First-principles data

* K2NiCl4 in I4/mmm, No. 139: HSE06 unit cell volume 368.9 Å³, number of atoms in the cell 14